DFT results

Q: What does r²SCAN+SOC give for CrTlS2 (space group R3m)?
A: The spin magnetisation is 0.42 T.
Experimentally, CrTlS2 (phase not stated) has a saturation moment per atom of 0.497 μB (powder, 3 K).

Task: estimate the r²SCAN+SOC result for Ir12Mn3Cr (space group P4/mmm).
Answer: spin magnetisation 0.20 T

Task: estimate the r²SCAN+SOC result for NaCrSi2O6 (space group C2/c).
Answer: spin magnetisation 0.33 T

Task: estimate the r²SCAN+SOC result for MnNi2Rh (space group P4/mmm).
Answer: spin magnetisation 1.28 T

Q: What does r²SCAN+SOC give for VBeK2Se4 (space group Fddd)?
A: The spin magnetisation is 0.05 T.

Q: What does r²SCAN+SOC give for Ga2VTi3 (space group P-3m1)?
A: The spin magnetisation is 0.07 T.

Task: estimate the r²SCAN+SOC result for ZnPd9Ni2 (space group P4/mmm).
Answer: spin magnetisation 0.28 T

Q: What does r²SCAN+SOC give for Co17Sc2 (space group R-3m)?
A: The spin magnetisation is 1.44 T.